Simulation summary

* perovskite lanthanum scandate, 3d core orbital of lanthanum, reference: fcc lanthanum, in space group 225: DFT (r2SCAN) initial state part of the shift -3.40 eV